Calculated properties

formula, symmetry, functional, result
Ag₂Na₂PuTe₄, "C2/m, No. 12", r²SCAN+rVV10, Bader partial charge averaged over Na sites 0.86 e; Bader partial charge averaged over Ag sites 0.05 e; Bader partial charge averaged over Pu sites 1.57 e; Bader partial charge averaged over Te sites -0.85 e
Co₄CrMn, "C2/m, No. 12", DFT (r2SCAN), Bader partial charge averaged over Cr sites 0.62 e; Bader partial charge averaged over Mn sites 0.38 e; Bader partial charge averaged over Co sites -0.25 e
Sc3AgAu2, P-3m1, DFT (r2SCAN), Bader partial charge averaged over Sc sites 1.63 e; Bader partial charge averaged over Ag sites -1.17 e; Bader partial charge averaged over Au sites -1.86 e
Mg4P6N12Se, I-43m, DFT (r2SCAN), Bader partial charge averaged over Mg sites 1.72 e; Bader partial charge averaged over P sites 3.66 e; Bader partial charge averaged over N sites -2.27 e; Bader partial charge averaged over Se sites -1.64 e
Br₆Rb₂U, "Fm3̄m, No. 225", r²SCAN+U, Bader partial charge averaged over Rb sites 0.89 e; Bader partial charge averaged over U sites 2.23 e; Bader partial charge averaged over Br sites -0.67 e
CuGa₅O₈, "F4̄3m, No. 216", DFT (r2SCAN), Bader partial charge averaged over Cu sites 0.77 e; Bader partial charge averaged over Ga sites 1.96 e; Bader partial charge averaged over O sites -1.32 e
Ca3Pt3Al8, C2/m, DFT (r2SCAN), Bader partial charge averaged over Ca sites 1.33 e; Bader partial charge averaged over Pt sites -3.53 e; Bader partial charge averaged over Al sites 0.83 e
FrNbRaSe₄, "P2₁/m, No. 11", r²SCAN+rVV10, Bader partial charge averaged over Fr sites 0.83 e; Bader partial charge averaged over Ra sites 1.51 e; Bader partial charge averaged over Nb sites 1.67 e; Bader partial charge averaged over Se sites -1.00 e
Al₂CoGa, "Cmcm, No. 63", DFT (r2SCAN), Bader partial charge averaged over Co sites -2.46 e; Bader partial charge averaged over Ga sites -0.08 e; Bader partial charge averaged over Al sites 1.27 e
FeGa₂Pt₄Zn, "P4/mmm, No. 123", DFT (r2SCAN), Bader partial charge averaged over Fe sites 0.87 e; Bader partial charge averaged over Pt sites -0.80 e; Bader partial charge averaged over Zn sites 0.69 e; Bader partial charge averaged over Ga sites 0.83 e
C6H9ClN4O5, P-1, r²SCAN+rVV10, Bader partial charge averaged over C sites 0.33 e; Bader partial charge averaged over H sites 0.39 e; Bader partial charge averaged over O sites -1.09 e; Bader partial charge averaged over N sites -0.84 e; Bader partial charge averaged over Cl sites 3.32 e
ZnSnTeO6, P321, DFT (r2SCAN), Bader partial charge averaged over Zn sites 1.45 e; Bader partial charge averaged over Sn sites 2.61 e; Bader partial charge averaged over Te sites 3.45 e; Bader partial charge averaged over O sites -1.25 e